## TiNi2Au [Pmmn]
DFT-r2SCAN results
imaginary dielectric function ε2 (interband only) at 3 eV: 24
imaginary dielectric function ε2 (interband only) at 5 eV: 5.2

## tetragonal Ti₂SiSb₃ [P4̄m2]
DFT-r2SCAN results
imaginary dielectric function ε2 (interband only) at 0.5 eV: 23
imaginary dielectric function ε2 (interband only) at 0.75 eV: 21
imaginary dielectric function ε2 (interband only) at 1 eV: 15
imaginary dielectric function ε2 (interband only) at 1.25 eV: 15
imaginary dielectric function ε2 (interband only) at 1.5 eV: 20
imaginary dielectric function ε2 (interband only) at 2 eV: 37

## tetragonal Lu₄CoB₁₃ [P4/mnc]
DFT-r2SCAN results
imaginary dielectric function ε2 (interband only) at 0.5 eV: 54
imaginary dielectric function ε2 (interband only) at 0.75 eV: 38
imaginary dielectric function ε2 (interband only) at 1 eV: 30
imaginary dielectric function ε2 (interband only) at 1.25 eV: 31
imaginary dielectric function ε2 (interband only) at 1.5 eV: 19
imaginary dielectric function ε2 (interband only) at 2 eV: 13

## cubic ScTiCoNi [F4̄3m]
DFT-r2SCAN results
imaginary dielectric function ε2 (interband only) at 0.5 eV: 45
imaginary dielectric function ε2 (interband only) at 0.75 eV: 25
imaginary dielectric function ε2 (interband only) at 1 eV: 20
imaginary dielectric function ε2 (interband only) at 1.25 eV: 20
imaginary dielectric function ε2 (interband only) at 1.5 eV: 23
imaginary dielectric function ε2 (interband only) at 2 eV: 17

## monoclinic Sr₄In₅Ge₂ [P2/m]
DFT-r2SCAN results
imaginary dielectric function ε2 (interband only) at 0.5 eV: 38
imaginary dielectric function ε2 (interband only) at 0.75 eV: 33
imaginary dielectric function ε2 (interband only) at 1 eV: 25
imaginary dielectric function ε2 (interband only) at 1.25 eV: 26
imaginary dielectric function ε2 (interband only) at 1.5 eV: 20
imaginary dielectric function ε2 (interband only) at 2 eV: 15

## orthorhombic Pr₂Co₂Al [Immm]
DFT-r2SCAN results
imaginary dielectric function ε2 (interband only) at 3 eV: 13
imaginary dielectric function ε2 (interband only) at 5 eV: 6.7

## tetragonal ordered Mg₀.₆Zn₀.₄ [P4₂/mnm]
DFT-r2SCAN results
imaginary dielectric function ε2 (interband only) at 3 eV: 6.0
imaginary dielectric function ε2 (interband only) at 5 eV: 1.2

## tetragonal Zr₃Cu [P4/mmm]
DFT-r2SCAN results
imaginary dielectric function ε2 (interband only) at 0.5 eV: 85
imaginary dielectric function ε2 (interband only) at 0.75 eV: 65
imaginary dielectric function ε2 (interband only) at 1 eV: 58
imaginary dielectric function ε2 (interband only) at 1.25 eV: 44
imaginary dielectric function ε2 (interband only) at 1.5 eV: 31
imaginary dielectric function ε2 (interband only) at 2 eV: 20

## orthorhombic YAgO [Cmce]
DFT-r2SCAN results
imaginary dielectric function ε2 (interband only) at 3 eV: 3.3
imaginary dielectric function ε2 (interband only) at 5 eV: 4.4

## hexagonal YMg₄Au [P6̄2m]
DFT-r2SCAN results
imaginary dielectric function ε2 (interband only) at 0.5 eV: 85
imaginary dielectric function ε2 (interband only) at 0.75 eV: 74
imaginary dielectric function ε2 (interband only) at 1 eV: 39
imaginary dielectric function ε2 (interband only) at 1.25 eV: 28
imaginary dielectric function ε2 (interband only) at 1.5 eV: 23
imaginary dielectric function ε2 (interband only) at 2 eV: 18

## hexagonal Y₃In [P6₃/mmc]
DFT-r2SCAN results
imaginary dielectric function ε2 (interband only) at 0.5 eV: 41
imaginary dielectric function ε2 (interband only) at 0.75 eV: 28
imaginary dielectric function ε2 (interband only) at 1 eV: 32
imaginary dielectric function ε2 (interband only) at 1.25 eV: 27
imaginary dielectric function ε2 (interband only) at 1.5 eV: 23
imaginary dielectric function ε2 (interband only) at 2 eV: 16

## hexagonal ScZrP [P6̄2m]
DFT-r2SCAN results
imaginary dielectric function ε2 (interband only) at 3 eV: 10
imaginary dielectric function ε2 (interband only) at 5 eV: 10

## tetragonal AgCuIn₂Se₄ [I4̄2m]
r²SCAN+rVV10 results
imaginary dielectric function ε2 (interband only) at 0.5 eV: 3.0
imaginary dielectric function ε2 (interband only) at 0.75 eV: 2.8
imaginary dielectric function ε2 (interband only) at 1 eV: 2.7
imaginary dielectric function ε2 (interband only) at 1.25 eV: 2.9
imaginary dielectric function ε2 (interband only) at 1.5 eV: 3.6
imaginary dielectric function ε2 (interband only) at 2 eV: 5.1

## hexagonal NbNiCu [P6/mmm]
DFT-r2SCAN results
imaginary dielectric function ε2 (interband only) at 3 eV: 18
imaginary dielectric function ε2 (interband only) at 5 eV: 8.1

## MnCoB2 [Amm2]
DFT-r2SCAN results
imaginary dielectric function ε2 (interband only) at 0.5 eV: 27
imaginary dielectric function ε2 (interband only) at 0.75 eV: 32
imaginary dielectric function ε2 (interband only) at 1 eV: 26
imaginary dielectric function ε2 (interband only) at 1.25 eV: 22
imaginary dielectric function ε2 (interband only) at 1.5 eV: 20
imaginary dielectric function ε2 (interband only) at 2 eV: 20

## orthorhombic BaPdPtIn₅ [Imm2]
DFT-r2SCAN results
imaginary dielectric function ε2 (interband only) at 3 eV: 9.3
imaginary dielectric function ε2 (interband only) at 5 eV: 4.9

## orthorhombic Sc₂RhSi [Amm2]
DFT-r2SCAN results
imaginary dielectric function ε2 (interband only) at 3 eV: 14
imaginary dielectric function ε2 (interband only) at 5 eV: 8.4

## Sc2MnAl3 [P63/mmc]
DFT-r2SCAN results
imaginary dielectric function ε2 (interband only) at 0.5 eV: 53
imaginary dielectric function ε2 (interband only) at 0.75 eV: 47
imaginary dielectric function ε2 (interband only) at 1 eV: 34
imaginary dielectric function ε2 (interband only) at 1.25 eV: 28
imaginary dielectric function ε2 (interband only) at 1.5 eV: 26
imaginary dielectric function ε2 (interband only) at 2 eV: 20

## tetragonal Rh₃Ir [P4/mmm]
DFT-r2SCAN results
imaginary dielectric function ε2 (interband only) at 0.5 eV: 130
imaginary dielectric function ε2 (interband only) at 0.75 eV: 70
imaginary dielectric function ε2 (interband only) at 1 eV: 55
imaginary dielectric function ε2 (interband only) at 1.25 eV: 50
imaginary dielectric function ε2 (interband only) at 1.5 eV: 48
imaginary dielectric function ε2 (interband only) at 2 eV: 34

## orthorhombic Ag₄Zn₂Ga [Cmmm]
DFT-r2SCAN results
imaginary dielectric function ε2 (interband only) at 0.5 eV: 85
imaginary dielectric function ε2 (interband only) at 0.75 eV: 44
imaginary dielectric function ε2 (interband only) at 1 eV: 32
imaginary dielectric function ε2 (interband only) at 1.25 eV: 25
imaginary dielectric function ε2 (interband only) at 1.5 eV: 19
imaginary dielectric function ε2 (interband only) at 2 eV: 17

## orthorhombic Pd₂PtAg₅ [Pbam]
DFT-r2SCAN results
imaginary dielectric function ε2 (interband only) at 0.5 eV: 98
imaginary dielectric function ε2 (interband only) at 0.75 eV: 35
imaginary dielectric function ε2 (interband only) at 1 eV: 25
imaginary dielectric function ε2 (interband only) at 1.25 eV: 20
imaginary dielectric function ε2 (interband only) at 1.5 eV: 17
imaginary dielectric function ε2 (interband only) at 2 eV: 13

## rhombohedral V₂AlC [R3̄m]
DFT-r2SCAN results
imaginary dielectric function ε2 (interband only) at 0.5 eV: 64
imaginary dielectric function ε2 (interband only) at 0.75 eV: 61
imaginary dielectric function ε2 (interband only) at 1 eV: 37
imaginary dielectric function ε2 (interband only) at 1.25 eV: 24
imaginary dielectric function ε2 (interband only) at 1.5 eV: 22
imaginary dielectric function ε2 (interband only) at 2 eV: 17

## rock-salt GeSe [Fm-3m]
DFT-r2SCAN results
imaginary dielectric function ε2 (interband only) at 3 eV: 25
imaginary dielectric function ε2 (interband only) at 5 eV: 3.2

## orthorhombic TiPtSi [Pnma]
DFT-r2SCAN results
imaginary dielectric function ε2 (interband only) at 3 eV: 14
imaginary dielectric function ε2 (interband only) at 5 eV: 11